First-principles data

Calculations on monoclinic Ca3Pd7Bi4 (C2/m, #12) with r2SCAN yield an average QTAIM atomic volume of Ca of 14.3 Å3, an average QTAIM atomic volume of Pd of 21.9 Å3 and an average QTAIM atomic volume of Bi of 27.2 Å3. Calculations on trigonal KTb(SeO4)2 (P-3, #147) with r2SCAN yield an average QTAIM atomic volume of K of 20.7 Å3, an average QTAIM atomic volume of Tb of 14.3 Å3, an average QTAIM atomic volume of Se of 8.5 Å3 and an average QTAIM atomic volume of O of 18.4 Å3. With r2SCAN, we obtain for monoclinic Ba2ErBiO6 (C2/m, #12) an average QTAIM atomic volume of Ba of 23.3 Å3, an average QTAIM atomic volume of Er of 12.1 Å3, an average QTAIM atomic volume of Bi of 12.0 Å3 and an average QTAIM atomic volume of O of 14.3 Å3. With r2SCAN, we obtain for monoclinic Pd(SeO3)2 (P21/c, #14) an average QTAIM atomic volume of Pd of 10.8 Å3, an average QTAIM atomic volume of Se of 15.3 Å3 and an average QTAIM atomic volume of O of 14.6 Å3. With r²SCAN+rVV10, we obtain for monoclinic CrRhSe4 (C2/m, #12) an average QTAIM atomic volume of Cr of 10.2 Å3, an average QTAIM atomic volume of Rh of 15.1 Å3 and an average QTAIM atomic volume of Se of 23.4 Å3. Calculations on C22H42N4NiO6 (P-1) with r²SCAN+rVV10 yield an average QTAIM atomic volume of N of 9.5 Å3, an average QTAIM atomic volume of H of 6.2 Å3, an average QTAIM atomic volume of Ni of 8.9 Å3, an average QTAIM atomic volume of C of 7.4 Å3 and an average QTAIM atomic volume of O of 16.1 Å3. Calculations on tetragonal TiPdAl5 (P4/mmm, #123) with r2SCAN yield an average QTAIM atomic volume of Ti of 12.3 Å3, an average QTAIM atomic volume of Pd of 32.4 Å3 and an average QTAIM atomic volume of Al of 13.8 Å3. With r²SCAN+rVV10, we obtain for orthorhombic Na2Se·5H2O (Cmcm, #63) an average QTAIM atomic volume of Na of 8.8 Å3, an average QTAIM atomic volume of O of 19.7 Å3, an average QTAIM atomic volume of H of 2.4 Å3 and an average QTAIM atomic volume of Se of 38.5 Å3. With r2SCAN, we obtain for rhombohedral MoPd3 (R-3m, #166) an average QTAIM atomic volume of Mo of 14.0 Å3 and an average QTAIM atomic volume of Pd of 15.3 Å3. With r2SCAN, we obtain for cubic Rb2TlAlF6 (Fm-3m, #225) an average QTAIM atomic volume of Rb of 26.7 Å3, an average QTAIM atomic volume of Tl of 26.1 Å3, an average QTAIM atomic volume of Al of 3.0 Å3 and an average QTAIM atomic volume of F of 15.4 Å3. With r2SCAN, we obtain for rhombohedral La2Mg15Al2 (R-3m, #166) an average QTAIM atomic volume of La of 30.1 Å3, an average QTAIM atomic volume of Mg of 12.6 Å3 and an average QTAIM atomic volume of Al of 38.1 Å3. With r²SCAN+rVV10, we obtain for Sn3SeS3 (Cmcm) an average QTAIM atomic volume of Sn of 19.4 Å3, an average QTAIM atomic volume of Se of 36.2 Å3 and an average QTAIM atomic volume of S of 26.5 Å3.